SrLaCu$_2$In$_{12}$ (space group I4/mmm) was studied in r2SCAN, where its cell volume (Z = 2) equals 814.9 Å³.
Tl$_3$NbO$_4$ (space group I$\bar{4}$2m) was studied in HSE06, where its cell volume (Z = 2) equals 370.0 Å³.
Within LDA, chalcopyrite copper gallium ditelluride is found to have a cell volume of 426.8 Å³, a number of atoms in the cell of 16 and a volume per atom of 26.67 Å³.
Ti$_2$NiCu (space group P4/mmm) was studied in r2SCAN, where its cell volume equals 55.44 Å³ and its number of formula units Z equals 1.
Li$_2$PbIn (space group Fm$\bar{3}$m) was studied in r2SCAN, where its cell volume equals 330.1 Å³ and its number of formula units Z equals 4.
Ca$_4$Mg$_3$Cd (space group Im$\bar{3}$m) was studied in PET-OMat-S (machine-learned potential), where its cell volume equals 487.1 Å³, its number of formula units Z equals 2 and its volume per atom equals 30.44 Å³.
CaIr$_5$Si$_3$ (space group P2$_1$/m) was studied in r2SCAN, where its cell volume (72 atoms) equals 1089 Å³ and its volume per atom equals 15.12 Å³.
PbSi$_9$ (space group C2) was studied in PBEsol, where its cell volume equals 331.2 Å³, its number of formula units Z equals 2 and its volume per atom equals 16.56 Å³.